First-principles data

La5PbSiO12 [C2] | HSE12 | unit cell volume (Z = 2) 578.9 Å³ | volume per atom 15.24 Å³